{"compound": "dicobalt boride", "space_group": "I4/mcm", "method": "PBE", "conventional cell volume (12 atoms) [Å³]": 104.4}
{"compound": "HgSnBi₂", "space_group": "Fm3̄m", "method": "PBEsol", "conventional cell volume [Å³]": 442.3, "number of atoms in the cell": 16}
{"compound": "BiGaGe₆O₁₆", "space_group": "P1̄", "method": "r2SCAN", "conventional cell volume (24 atoms) [Å³]": 237.1, "volume per atom [Å³]": 9.880}
{"compound": "Hf₄MoIr₃", "space_group": "Fmmm", "method": "PBEsol", "conventional cell volume [Å³]": 543.7, "number of formula units Z": 4}
{"compound": "BeSnP₂", "space_group": "P4̄m2", "method": "r2SCAN+rVV10", "conventional cell volume (Z = 1) [Å³]": 79.68}
{"compound": "InGaAl2P4", "space_group": "I-4", "method": "SCAN", "conventional cell volume [Å³]": 343.9, "number of formula units Z": 2}
{"compound": "Na2C6O4Br2·4H2O", "space_group": "P-1", "method": "r2SCAN+rVV10", "conventional cell volume [Å³]": 571.0, "number of formula units Z": 2}
{"compound": "SrAl2Si2", "space_group": "P-3m1", "method": "r2SCAN", "conventional cell volume (5 atoms) [Å³]": 113.2, "volume per atom [Å³]": 22.64}